Simulation summary

Task: estimate the r²SCAN result for Cr3Pd12Zn (P4/mmm).
Answer: net magnetisation 0.00 μB per formula unit

Q: What does r²SCAN give for the zirconium vanadium palladium arsenide Zr2VPd4As4 (Pm)?
A: The net moment is 0.00 μB/formula unit.

Q: What does r2SCAN+rVV10 give for CoGaSe3 (P21)?
A: The net magnetic moment is 0.00 μB per formula unit.

Task: estimate the HSE06+D3 result for HgSbS2Br (C2/m).
Answer: total magnetic moment per formula unit 0.00 μB

Q: What does r²SCAN give for the potassium copper fluoride K2CuF6 (I4/mmm) (remark: the magnetic order is undecided)?
A: The magnetic moment is 1.00 μB per formula unit.

Q: What does r2SCAN+U give for the iridium vanadium oxide IrV7O16 (Cmmm)?
A: The total spin moment is 7.77 μB per formula unit.

Task: estimate the r²SCAN result for the uranium platinum germanide UPtGe (R3m) (remark: the magnetic order is undecided).
Answer: magnetic moment 2.01 μB per formula unit

Q: What does r²SCAN give for NaKSO4 (P3m1)?
A: The magnetic moment is 0.00 μB/formula unit.

Q: What does OFR2 give for HfAu2 intermetallic (I4/mmm)?
A: The total magnetic moment is 0.00 μB per formula unit.

Task: estimate the HSE06 result for CsCuMgSe2 (I-4m2).
Answer: net moment 0.00 μB/formula unit

Q: What does r²SCAN give for BaPt2SnBi (P4/nmm)?
A: The total magnetic moment is 0.00 μB per formula unit.

Task: estimate the r²SCAN result for Nb2La2As2O3 (I4/mmm).
Answer: total magnetic moment 0.00 μB/formula unit